{"compound": "MnPtZn", "space_group": "P-62m", "method": "DFT-r2SCAN", "enthalpy of formation [eV atom⁻¹]": -0.55}
{"compound": "HfTiBr6", "space_group": "P-31m", "method": "rev-vdW-DF2", "enthalpy of formation [eV atom⁻¹]": -1.58}
{"compound": "TiMn2Co5", "space_group": "I4/mmm", "method": "DFT-r2SCAN", "enthalpy of formation [eV atom⁻¹]": -0.20}
{"compound": "SrRh₂SiGe", "space_group": "I4mm, no. 107", "method": "DFT (LDA)", "remark": "doubtful: it includes the strain energy of another functional's geometry", "enthalpy of formation [eV atom⁻¹]": -0.90}
{"compound": "Ni₂SbAs", "space_group": "Pbcm, no. 57", "method": "DFT-r2SCAN", "enthalpy of formation [eV atom⁻¹]": -0.26}
{"compound": "ScPdAs", "space_group": "F-43m", "method": "DFT-r2SCAN", "enthalpy of formation [eV atom⁻¹]": -1.14}
{"compound": "LaCu₂SbAs", "space_group": "P4/nmm, no. 129", "method": "DFT-r2SCAN", "enthalpy of formation [eV atom⁻¹]": -0.69}
{"compound": "Ag₂AuTlTiTe₄", "space_group": "P-42m, no. 111", "method": "optB88-vdW", "enthalpy of formation [eV atom⁻¹]": -0.29}
{"compound": "Ba₂Cr₂OSe₂F₂", "space_group": "I4/mmm, no. 139", "method": "DFT-r2SCAN", "remark": "not the ground state", "enthalpy of formation [eV atom⁻¹]": -2.45}
{"compound": "alpha-sodium ferrite", "method": "r2SCAN+U", "enthalpy of formation [eV atom⁻¹]": -1.80, "observed": "formation enthalpy = -698 kJ/mol (trigonal, 298 K)"}
{"compound": "intermetallic ZrCu₇Al₅", "space_group": "Imm2, no. 44", "method": "DFT-r2SCAN", "enthalpy of formation [eV atom⁻¹]": -0.33}
{"compound": "Si13C", "space_group": "I-4m2", "method": "DFT-PBEsol", "enthalpy of formation [eV atom⁻¹]": 0.12}
{"compound": "intermetallic CaAu₇Zn₅", "space_group": "Imm2, no. 44", "method": "DFT-r2SCAN", "enthalpy of formation [eV atom⁻¹]": -0.36}
{"compound": "potassium cadmium chloride (KCd₅Cl₁₁)", "space_group": "C2/m, no. 12", "method": "r2SCAN+rVV10", "enthalpy of formation [eV atom⁻¹]": -1.47}
{"compound": "Cd0.25Zn0.75S", "space_group": "P63mc", "system": "random alloy", "method": "r2SCAN+rVV10", "enthalpy of formation [eV atom⁻¹]": -0.91}
{"compound": "CsBeBr3", "space_group": "Cmc21", "method": "DFT-r2SCAN", "enthalpy of formation [eV atom⁻¹]": -1.68}